non-crystalline zirconium niobium germanium tellurium oxide (Nb/(Zr+Nb+Ge+Te) = 0.21, Ge/(Zr+Nb+Ge+Te) = 0.05, Te/(Zr+Nb+Ge+Te) = 0.05) by r²SCAN+rVV10 (remark: a learned potential made the glass) => Cahill-Pohl minimum thermal conductivity at 300 K 1.0 W/(m·K), κ_min (Cahill-Pohl, high-T limit) 1.2 W/(m·K), P-wave velocity VP 5.60 km s⁻¹, transverse sound velocity 3.00 km s⁻¹
FeCo3 (Fm-3m) by DFT (r2SCAN) => compression modulus 204 GPa
Zn3GaB6PO12 (R3m, No. 160) by DFT (r2SCAN) => shortest B–O bond length 1.46 Å, shortest Ga–O bond length 1.91 Å, shortest Zn–O bond length 1.98 Å, shortest Zn–P bond length 2.23 Å
Ba3Lu2OsO9 (P-3m1, No. 164), 189Os Mössbauer spectroscopy by DFT (r2SCAN) => isomer shift δ at the Os site referred to the iridium-189 source -0.92 mm/s
Zr3W2 (I4/mmm, No. 139), +1.6% uniaxial strain along [001] by BLYP => average DOS within approximately ±0.2 eV of the Fermi level 1.470 states/eV per atom
HF (Cmcm, No. 63) by r²SCAN+rVV10 => shortest H–F bond length 0.94 Å
Rh2Cu3Ni3 (Pmmn), 2 + 2 superlattice by DFT (PBEsol) (remark: doubtful) => magnetization M 0.30 μB/atom
Ti3C2N (Immm, No. 71) by DFT (r2SCAN) => Bader volume averaged over Ti sites 7.7 Å3, Bader volume averaged over C sites 12.4 Å3, Bader volume averaged over N sites 11.5 Å3
ordered PdGe0.5Si0.5 (P21/m, No. 11) by DFT (r2SCAN) => plasma frequency ωp 5.23 eV, rms band velocity at the Fermi level 8.07 ×10⁵ m/s, electrical resistivity times electron MFP 14.9 ×10⁻¹⁶ Ω m², lowest Drude plasma frequency 4.75 eV, largest principal value of ωp 5.68 eV, ρλ product along the best axis 12.3 ×10⁻¹⁶ Ω m²
non-crystalline Si0.12B0.627N0.253:H (17 at.% H, mass density 1.729 g cm⁻³) by r²SCAN+rVV10 (remark: a learned potential made the glass) => Cahill-Pohl minimum thermal conductivity at 300 K 1.5 W/(m·K), κ_min (Cahill-Pohl, high-T limit) 2.0 W/(m·K), P-wave velocity VP 8.19 km s⁻¹, transverse sound velocity 4.88 km s⁻¹
monoclinic HfO2, complex of Sc on the Hf site and a H interstitial defect by hybrid DFT (HSE06) => μ_spin(q = +1) 1 μB, μ_spin(q = 0) 0 μB, μ_spin(q = -2) 0 μB
MnPaTeS2 (P21/m, No. 11) by DFT (r2SCAN) => electron effective mass me* along the b direction 5.1 mₑ, electron effective mass along c 21 mₑ
Ni(001) on YF3(010) (β-YF3 structure) by r²SCAN+rVV10 (remark: this method failed a lab check: a work of adhesion's change between two substrates) => ideal work of separation 0.62 J/m², work of adhesion (limited to the metal's work of cohesion) 0.62 J/m², wetting angle 142 °
La3ONS2 (C2/m, No. 12), vacancy on the N sublattice, in the growth that favours it most by r²SCAN with HSE06 band edges (remark: further charges may be stable) => charge-state +3 formation energy (EF at the VB maximum) -4.82 eV, charge-state +2 formation energy (EF at the VB maximum) -3.43 eV
Cd2HgS3 (I4/mmm, No. 139) by DFT (r2SCAN) => cell volume per atom 20.7 Å3/atom
LaNiF5 (C2/c, No. 15) by r²SCAN+U => elastic shear modulus 26.3 GPa, Young's modulus (Y) 71.5 GPa, Poisson's ratio 0.36, density 4.35 g/cm³, incompressibility K 82.0 GPa, elastic anisotropy (universal index) 6.6
Ba2OHI (P-1, No. 2), P-1 order with 43% unlike pairs by DFT (r2SCAN) => E_form -2.07 eV atom⁻¹
Pd2PtSn4 (R-3m, No. 166) by DFT (r2SCAN) => compression modulus 109 GPa
NaGa2PaBr8 (P2/m, No. 10) by hybrid DFT (HSE06) => calculated band gap Eg 1.53 eV
SrSnSe2 (Pmc21, No. 26) by r²SCAN+rVV10 => elastic shear modulus 23.5 GPa, Young's modulus (Y) 58.6 GPa, Poisson's ratio 0.25, density 5.44 g/cm³, incompressibility K 38.0 GPa, elastic anisotropy (universal index) 1.3
Nb3Cr3C2N4 (P3m1, No. 156) by DFT (PBEsol) => cell volume per atom 9.5 Å3/atom
NiTe4O12 (P1, No. 1) by r²SCAN+U => zz component of the Ni electric-field-gradient tensor in its principal axis system 1.13 ×10²¹ V/m², electric field gradient asymmetry η at the nickel nucleus 0.23, unsigned quadrupole coupling constant (QCC) of Ni 4.43 MHz, frequency of the uppermost Ni NQR line 2.23 MHz
(110)-oriented ordered Mg0.5Hg0.5Se surface (I-42d, No. 122), 4.2 Å film by DFT (PBEsol) => calculated band gap Eg 1.95 eV
Ge2Se3 (R-3m), (0001) surface by r²SCAN+rVV10 => surface formation energy 0.18 J/m²
K2IF (P4/nmm, No. 129) by DFT (r2SCAN) => cell volume per atom 31.1 Å3/atom
HfTiMnRh (P4mm, No. 99) by DFT (r2SCAN) => wavelength at the reflectance minimum 620 nm, reflectance at the dip minimum 52 %
Al2MoO6 (P42/mnm, No. 136), vacancy on the O sublattice, site 8j at 0.3 0.3 0.33 by r²SCAN with HSE06 band edges (remark: further charges may be stable) => ZPL energy for hole capture by the +1 charge state 1.77 eV, lattice relaxation energy for hole capture by the +1 charge state 1.05 eV, mean energy of the phonons coupled to hole capture by a centre of charge +1 69 meV, lower bound on the HR factor for hole capture at charge +1 15.1, classical barrier height Eb for nonradiative h⁺ capture at q = +1 0.12 eV, PL band maximum ħω_max for radiative capture of a VBM hole in charge state +1 0.72 eV
Ba2ZnO3 (C2/c), Ba vacancy, site 8f at 0.23 0.21 0.35, in the growth that favours it most by r²SCAN with HSE06 band edges (remark: further charges may be stable) => defect formation energy E^f for a mid-gap Fermi level -0.12 eV
ordered In0.25Al0.75As (P-43m, No. 215) by DFT (r2SCAN) => bulk-to-shear modulus ratio 1.78, longitudinal elastic wave velocity (vl) 5.40 km s⁻¹, sound velocity vT (shear mode) 3.06 km s⁻¹, average sound velocity 3.41 km s⁻¹, Debye temp. 351 K, κph,min 0.77 W/(m·K)
Sc3Rh4Al (P4/nmm) by anisotropic Eliashberg theory in r²SCAN => anisotropic Eliashberg Tc (r2SCAN, with any spin-orbit correction) 0.0 K
Na2CaHfS4 (P2/m, No. 10) by hybrid DFT (HSE06) => calculated band gap Eg 2.19 eV
AgCu2PS4 (I-42m, No. 121) by DFT (PBEsol) (remark: doubtful) => directionally averaged hole effective mass (harmonic mean) 0.634 mₑ